Calculations on Bi2S3 in R-3c with r²SCAN+rVV10 yield an avg. Bader vol. (Bi) of 22.8 Å³ and an avg. Bader vol. (S) of 30.4 Å³.
Calculations on p-type conduction in MgO4RhSc in Imma with r²SCAN + spin-orbit coupling yield a largest ratio of power factor to scattering time at room temperature of 5.5 ×10¹⁰ W/(m K² s), a largest ratio of power factor to scattering time at 600 K of 17 ×10¹⁰ W/(m K² s) and a largest ratio of power factor to scattering time at 900 K of 26 ×10¹⁰ W/(m K² s).
With HSE06+D3, we obtain for Er2S2Te in Immm a formation energy per atom of -2.1 eV atom⁻¹.
With r²SCAN with HSE06 band edges, we obtain for a magnesium-on-scandium substitution (Mg(Sc)) in O6ScY3 in Cmc21 an unpaired-electron count n_unp at a net charge of +1 of 0.00, an unpaired-electron count n_unp at a net charge of 0 of 1 and an unpaired-electron count n_unp at a net charge of -1 of 0.00.